When gadolinium at the copper position in Cu2HfTe3 [C2/m, monoclinic] (most favourable growth environment for this defect, position 4i, (x, y, z) = (0.29, 0, 0.58)) is calculated with r2SCAN with HSE06 band edges, the energy of formation for net charge +1 with the electron chemical potential at the VBM is 1.65 eV and the energy of formation for net charge 0 with the electron chemical potential at the VBM is 2.14 eV.
When magnesium at the aluminum position in ZnGaAlO4 [Imma, orthorhombic] (growth conditions giving the lowest defect formation energy) is calculated with r2SCAN with HSE06 band edges (remark: further charges may be stable), the energy of formation for net charge 0 with the electron chemical potential at the VBM is 1.86 eV and the energy of formation for net charge -1 with the electron chemical potential at the VBM is 2.78 eV.
We ran r2SCAN with HSE06 band edges on Pm on Ca's site in CaY2O4 [Cmcm] (in the growth that favours it most) (remark: further charges may be stable) and found that its energy of formation for net charge +1 with the electron chemical potential at the VBM is -4.73 eV.
We ran r2SCAN+rVV10 with HSE06 band edges on gold at the molybdenum position in molybdenite (molybdenum disulphide) [P63/mmc, hexagonal] (growth conditions giving the lowest defect formation energy) and found that its energy of formation for net charge +1 with the electron chemical potential at the VBM is 4.16 eV, its energy of formation for net charge 0 with the electron chemical potential at the VBM is 4.30 eV, its energy of formation for net charge -1 with the electron chemical potential at the VBM is 5.02 eV and its energy of formation for net charge -2 with the electron chemical potential at the VBM is 6.27 eV.
When lithium at the zinc position in chalcopyrite-type zinc tin antimonide (growth conditions giving the lowest defect formation energy) is calculated with r2SCAN+rVV10 with HSE06 band edges, the energy of formation for net charge 0 with the electron chemical potential at the VBM is 0.70 eV and the energy of formation for net charge -1 with the electron chemical potential at the VBM is 0.71 eV.
We ran r2SCAN+rVV10 with HSE06 band edges on a boron monovacancy in boron thiophosphate (BPS4) [I222, orthorhombic] (growth conditions giving the lowest defect formation energy) and found that its energy of formation for net charge +1 with the electron chemical potential at the VBM is 1.47 eV, its energy of formation for net charge 0 with the electron chemical potential at the VBM is 2.12 eV, its energy of formation for net charge -1 with the electron chemical potential at the VBM is 2.86 eV, its energy of formation for net charge -2 with the electron chemical potential at the VBM is 5.76 eV and its energy of formation for net charge -3 with the electron chemical potential at the VBM is 8.96 eV.
When a copper self-interstitial in enargite-type copper selenophosphate (growth conditions giving the lowest defect formation energy) is calculated with r2SCAN with HSE06 band edges (remark: further charges may be stable), the energy of formation for net charge +1 with the electron chemical potential at the VBM is 0.76 eV and the energy of formation for net charge -1 with the electron chemical potential at the VBM is 2.38 eV.
We ran r2SCAN+rVV10 with HSE06 band edges on W on V's site in VO(PO4) [P4/n] (in the growth that favours it most) (remark: further charges may be stable) and found that its energy of formation for net charge +1 with the electron chemical potential at the VBM is -1.87 eV.
When oxygen at the arsenic position in VRuAs [F-43m, cubic] (growth conditions giving the lowest defect formation energy) is calculated with r2SCAN with HSE06 band edges, the energy of formation for net charge +1 with the electron chemical potential at the VBM is 5.02 eV, the energy of formation for net charge 0 with the electron chemical potential at the VBM is 5.34 eV and the energy of formation for net charge -1 with the electron chemical potential at the VBM is 5.86 eV.
We ran r2SCAN with HSE06 band edges on a phosphorus monovacancy in Cu2P7 [C2/m, monoclinic] (8j site at (0.02, 0.25, 0.58), most favorable growth conditions for the defect) (remark: further charges may be stable) and found that its energy of formation for net charge 0 with the electron chemical potential at the VBM is 1.35 eV, its energy of formation for net charge -1 with the electron chemical potential at the VBM is 2.48 eV, its energy of formation for net charge -2 with the electron chemical potential at the VBM is 4.14 eV and its energy of formation for net charge -3 with the electron chemical potential at the VBM is 5.87 eV.
We ran r2SCAN+rVV10 with HSE06 band edges on arsenic at the selenium position in 2H-molybdenum diselenide (growth conditions giving the lowest defect formation energy) (remark: The perfect crystal gains by a distortion that a defect or a carrier set off in another calculation, so it is probably unstable at 0 K, and these numbers are for the undistorted form) and found that its energy of formation for net charge 0 with the electron chemical potential at the VBM is 1.03 eV and its energy of formation for net charge -1 with the electron chemical potential at the VBM is 1.12 eV.
When lithium at the mercury position in HgZn2Se3 [Cc, monoclinic] (growth conditions giving the lowest defect formation energy) is calculated with r2SCAN+rVV10 with HSE06 band edges, the energy of formation for net charge +1 with the electron chemical potential at the VBM is 1.21 eV, the energy of formation for net charge 0 with the electron chemical potential at the VBM is 0.82 eV and the energy of formation for net charge -1 with the electron chemical potential at the VBM is 0.86 eV.